Calculated properties

La₂NiIr₃P₄ (space group P4̄m2)
functional: r²SCAN
net magnetic moment: 0.97 μB per formula unit

MnCo₄Pd (space group P3m1)
functional: OFR2
remark: another spin order may be lower
magnetic moment per formula unit: 9.94 μB

SiSb (space group P-6m2)
functional: r²SCAN
total magnetic moment: 0.00 μB/formula unit

cubic perovskite BaNbO3 (space group Pm-3m)
functional: r²SCAN
net magnetisation per formula unit: 0.00 μ_B

RbThS2 (space group R-3m)
functional: r²SCAN
total magnetic moment: 0.00 μB/formula unit

Cu₂CoAl₃ (space group P4/mmm)
functional: SCAN
total spin moment per formula unit: 0.75 μB

RbSm₂CuS₄ (space group Cmcm)
functional: r²SCAN
remark: 4f moments left out
net magnetic moment: 0.00 μB/formula unit

AgSbI₂F₆ (space group P2/m)
functional: r²SCAN
total spin moment: 0.00 μB per formula unit